Calculated properties

compound, space group, theory, result
Ca2PtCu3Ge4, "P-4m2, No. 115", DFT-r2SCAN, states at Fermi level with spin-orbit coupling 0.41 per eV per atom
Sb10S3, "R-3m, No. 166", r2SCAN+rVV10, states at Fermi level with spin-orbit coupling 0.09 per eV per atom
ZrPdPtAu, I-4m2, DFT-r2SCAN, states at Fermi level with spin-orbit coupling 0.32 per eV per atom
ordered Hf1.5Zr0.5Co, "Pmc2_1, No. 26", DFT-r2SCAN, states at Fermi level with spin-orbit coupling 0.76 per eV per atom; cohesive energy with spin-orbit coupling 5.71 eV/atom
Ba2Au3ZnSn4, "P-4m2, No. 115", DFT-r2SCAN, states at Fermi level with spin-orbit coupling 0.37 per eV per atom
FrMnTe2, "C2/c, No. 15", r2SCAN+rVV10, states at Fermi level with spin-orbit coupling 0.34 per eV per atom
Ba3TaO6, "C2/m, No. 12", DFT-r2SCAN, states at Fermi level with spin-orbit coupling 0.48 per eV per atom
Ba3SnP3, Pnma, r2SCAN+rVV10, states at Fermi level with spin-orbit coupling 0.07 per eV per atom
MnPdPt2, "P4/mmm, No. 123", DFT-r2SCAN, states at Fermi level with spin-orbit coupling 0.64 per eV per atom
K2Au, I4/mcm, DFT-r2SCAN, states at Fermi level with spin-orbit coupling 0.43 per eV per atom
HfTaGe, "I4/mmm, No. 139", DFT-r2SCAN, states at Fermi level with spin-orbit coupling 0.40 per eV per atom
SrPtSb, P-6m2, r2SCAN+rVV10, states at Fermi level with spin-orbit coupling 0.58 per eV per atom